Simulation summary

HSE06 hybrid DFT gives BaSrLaRuO6 (space group R3) (remark: not the ground state) a unit cell volume (hexagonal axes) of 453.3 Å³ and a number of atoms in the cell of 30.
r2SCAN meta-GGA gives Pt4Ag7 (space group Cm, No. 8) a unit cell volume (Z = 2) of 360.6 Å³.